DFT results

lutetium nickel hydride (LuNiH4) [No. 63] by r2SCAN → states at the Fermi level per eV per atom of its element (Lu 5d) 0.32, states at the Fermi level per eV per atom of its element (Lu 4f) 0.001, states at the Fermi level per eV per atom of its element (Ni 3d) 0.33, states at the Fermi level per eV per atom of its element (H 1s) 0.023
intermetallic PtCu3 [No. 139] by r2SCAN → states at the Fermi level per eV per atom of its element (Pt 5d) 0.28, states at the Fermi level per eV per atom of its element (Cu 3d) 0.13
scandium titanium aluminum carbide (ScTi2AlC) [No. 123] by r2SCAN → states at the Fermi level per eV per atom of its element (Sc 3d) 0.49, states at the Fermi level per eV per atom of its element (Ti 3d) 1.03, states at the Fermi level per eV per atom of its element (Al 3p) 0.015, states at the Fermi level per eV per atom of its element (C 2p) 0.045
intermetallic TcAl4 [No. 8] by r2SCAN → states at the Fermi level per eV per atom of its element (Tc 4d) 0.81, states at the Fermi level per eV per atom of its element (Al 3p) 0.19
intermetallic SrPd5Bi2 [No. 71] by r2SCAN → states at the Fermi level per eV per atom of its element (Sr 4d) 0.35, states at the Fermi level per eV per atom of its element (Pd 4d) 0.31, states at the Fermi level per eV per atom of its element (Bi 6s) 0.069, states at the Fermi level per eV per atom of its element (Bi 6p) 0.58
intermetallic La4NiRh3 [No. 25] by r2SCAN → states at the Fermi level per eV per atom of its element (La 5d) 0.45, states at the Fermi level per eV per atom of its element (La 4f) 0.046, states at the Fermi level per eV per atom of its element (Ni 3d) 0.19, states at the Fermi level per eV per atom of its element (Rh 4d) 0.14
barium gold germanide (BaAuGe3) [No. 107] by r2SCAN → states at the Fermi level per eV per atom of its element (Ba 5d) 0.14, states at the Fermi level per eV per atom of its element (Au 5d) 0.060, states at the Fermi level per eV per atom of its element (Ge 4s) 0.033, states at the Fermi level per eV per atom of its element (Ge 4p) 0.26
lanthanum nickel arsenide (LaNi4As3) [No. 123] by r2SCAN → states at the Fermi level per eV per atom of its element (La 5d) 0.67, states at the Fermi level per eV per atom of its element (La 4f) 0.12, states at the Fermi level per eV per atom of its element (Ni 3d) 0.88, states at the Fermi level per eV per atom of its element (As 4s) 0.039, states at the Fermi level per eV per atom of its element (As 4p) 0.48
SrLa2Mn3O9 [P-3c1] by r2SCAN+U → states at the Fermi level per eV per atom of its element (Sr 4d) 0.002, states at the Fermi level per eV per atom of its element (La 5d) 0.003, states at the Fermi level per eV per atom of its element (La 4f) 0.001, states at the Fermi level per eV per atom of its element (Mn 3d) 0.19, states at the Fermi level per eV per atom of its element (O 2p) 0.046
NaCl-type ytterbium monophosphide by r2SCAN → states at the Fermi level per eV per atom of its element (Yb 5d) 0.27, states at the Fermi level per eV per atom of its element (Yb 4f) 3.63, states at the Fermi level per eV per atom of its element (P 3p) 0.61
intermetallic ScCo2Al [No. 51] by r2SCAN → states at the Fermi level per eV per atom of its element (Sc 3d) 0.55, states at the Fermi level per eV per atom of its element (Co 3d) 0.79, states at the Fermi level per eV per atom of its element (Al 3p) 0.22
CrN [I41md] by r2SCAN → states at the Fermi level per eV per atom of its element (Cr 3d) 0.38, states at the Fermi level per eV per atom of its element (N 2p) 0.052